Computed values

Y2AlAs3 [P-6m2, no. 187] was studied in GGA-PBE, where its unit cell volume equals 140.4 Å³ and its number of atoms in the cell equals 6.
Within PET-OMat-S (machine-learned potential), InGaN2 [Pmn2_1, no. 31] is found to have a unit cell volume (8 atoms) of 110.4 Å³.
Within r²SCAN, CsPbO(CO3) [P-6, no. 174] is found to have a volume of the unit cell of 120.9 Å³ and a number of atoms in the cell of 7.
Within r2SCAN+rVV10, K4Br3Cl [Pm-3m, no. 221] is found to have a unit-cell volume of 271.1 Å³ and a number of formula units Z of 1.